Simulation summary

Q: What does r2SCAN+rVV10 give for Rb2Ag2US4 (C2/m)?
A: The effective density of valence states at 300 K is 1.4e+20 per cm³, the distance to the next valence band of its spin is 0.33 eV and the distance to the valence top of the other spin is 0.79 eV.